| compound | symmetry | theory | r2SCAN electron mean free path at 300 K [nm] |
|---|---|---|---|
| Zn4IrNi3 | No. 123 | phonons alone in r²SCAN, at 300 K | 16.1 |